Computed values

| crystal | symmetry | functional | result |
|---|---|---|---|
| RbIF₆ | R3̄m | AM05 | cell volume per atom 18.7 A^3/atom |
| WPt2 | Cmcm | DFT-r2SCAN | reflectance trough wavelength 670 nm; reflectance R(λ_dip) 54 % |
| Sr₂GeAsN | P2₁/m | DFT-r2SCAN | enthalpy of formation -0.88 eV/atom |
| KBiTiO₄ | P2₁/c | DFT-r2SCAN | EFG tensor eigenvalue V_zz for K 0.95 ×10²¹ V/m²; K quadrupolar asymmetry parameter η_Q 0.30; K quadrupolar coupling magnitude 1.38 MHz; highest NQR transition frequency for K 0.702 MHz; EFG tensor eigenvalue V_zz for Bi -33.0 ×10²¹ V/m²; Bi quadrupolar asymmetry parameter η_Q 0.31 |